- Cs2VF6 (space group P63mc): r2SCAN+rVV10 (remark: the magnetic order is undecided) net moment 1.00 μB per formula unit
- Ti3Fe2Ru (space group P-3m1): DFT-r2SCAN net moment 0.00 μB per formula unit
- CuMgVO4 (space group Cmcm): r2SCAN+U net moment 0.00 μB per formula unit
- manganochromite (Cr2MnO4): DFT-PBE net moment 1.00 μB per formula unit
- Zn2HfO4 (space group P4122): B3LYP net moment 0.00 μB per formula unit
- Sc2BiO (space group P4/nmm): r2SCAN+rVV10 net moment 0.98 μB per formula unit
- tetragonal CuMg4O5 (space group I4/mmm): DFT-r2SCAN (remark: the magnetic order is undecided) net moment 1.0 μB per formula unit
- LuPt3 (space group P63/mmc): DFT-PBE net moment 0.00 μB per formula unit